DFT results

With DFT-HSE06, we obtain for MgNbRuAl (F-43m) a unit-cell volume (Z = 4) of 244.0 Å³ and a volume per atom of 15.25 Å³.